{"formula": "La4Zn3Ge", "sg": "P4/mmm, no. 123", "xc": "r2SCAN", "ΔEf [eV per atom]": -0.44}